Q: What does DFT (PBEsol) give for CdMgTe7Zn5 in Cm (remark: without LO-TO splitting)?
A: The top optical phonon is 260 cm-1.

Task: estimate the r2SCAN+rVV10 with HSE06 band edges result for P-6m2 TaN(10-10) on Pc Ag2ZnSiO4(010) (remark: this method failed a lab check: a barrier's change between two metals on one substrate).
Answer: electron barrier 0.05 eV and hole barrier 2.13 eV